First-principles data

r2SCAN predicts that the barium manganese platinum oxide BaMnPtO6 (P312, No. 149) has a spacing between the uppermost valence band and the next one of like spin of 0.06 eV.